[r²SCAN] Y16Rh15In [Fm-3m], dilute In solute (remark: with the In on Y): dopant solution energy = -0.69 eV, E_sol(dopant) at the solubility limit = 0.23 eV, ΔV per solute atom = -8.3 Å³, binding energy of the impurity-vacancy pair = 0.12 eV
[r²SCAN] Y15SnSi16 [Cmm2, orthorhombic], dilute-limit Sn incorporation (remark: with the Sn on Si): dopant solution energy = -0.83 eV, E_sol(dopant) at the solubility limit = 0.44 eV, ΔV per solute atom = 11.6 Å³, binding energy of the impurity-vacancy pair = 0.24 eV